{"formula": "triclinic KLaIn2I5Cl", "sg": "P1", "xc": "PET-MAD-S 1.6 (machine-learned potential)", "conventional cell volume (10 atoms) [Å³]": 463.0}
{"formula": "orthorhombic Ti2Mo", "sg": "Fmmm", "xc": "PET-OMat-S (machine-learned potential)", "cell volume V [Å³]": 198.6, "number of atoms in the cell": 12}
{"formula": "L12 Ni3Pt", "xc": "r2SCAN+rVV10", "unit cell volume (Z = 1) [Å³]": 47.20}
{"formula": "orthorhombic Cu3TiO4", "sg": "Pnnm", "xc": "DFT-r2SCAN", "unit-cell volume (16 atoms) [Å³]": 187.0}
{"formula": "monoclinic K3MgZnBiO6", "sg": "C2", "xc": "DFT-HSE06", "volume of the conventional unit cell (24 atoms) [Å³]": 328.0}
{"formula": "orthorhombic HgP2", "sg": "Pna2_1", "xc": "r2SCAN+D4+SOC", "unit-cell volume (Z = 4) [Å³]": 270.0}
{"formula": "beta-cristobalite silicon(IV) oxide", "sg": "I-42d", "xc": "RPBE", "unit-cell volume (Z = 4) [Å³]": 176.6}
{"formula": "Lu6In3PN2", "sg": "C2/m", "xc": "r2SCAN+SOC", "cell volume V [Å³]": 498.0, "number of atoms in the cell": 24}
{"formula": "trigonal In2GaAsSb2", "sg": "P3m1", "xc": "SevenNet-0+D3(BJ) (machine-learned potential)", "unit cell volume [Å³]": 368.0, "number of formula units Z": 2}
{"formula": "TaTiSi", "sg": "I4/mmm", "xc": "PET-OMat-S (machine-learned potential)", "unit cell volume [Å³]": 188.5, "number of formula units Z": 4}
{"formula": "monoclinic HfTiSi4C6", "sg": "Cm", "xc": "DFT-PBEsol", "cell volume V (24 atoms) [Å³]": 277.7}
{"formula": "trigonal Ce2N2Se", "sg": "P-3m1", "xc": "DFT-HSE06", "unit cell volume [Å³]": 91.10, "number of atoms in the cell": 5, "volume per atom [Å³]": 18.22}
{"formula": "RbK2RhCl6", "sg": "Pmmn", "xc": "r2SCAN+rVV10", "unit-cell volume (Z = 2) [Å³]": 618.8}
{"formula": "K2Mo9Se9", "sg": "P63/m", "xc": "DFT-r2SCAN", "cell volume V [Å³]": 986.0, "number of formula units Z": 2}
{"formula": "HgHfF6", "sg": "P-6", "xc": "DFT-r2SCAN", "unit cell volume (Z = 1) [Å³]": 103.9}
{"formula": "Cu2ZnI3Cl", "sg": "Cm", "xc": "DFT-r2SCAN", "cell volume V [Å³]": 405.7, "number of formula units Z": 2, "volume per atom [Å³]": 28.98}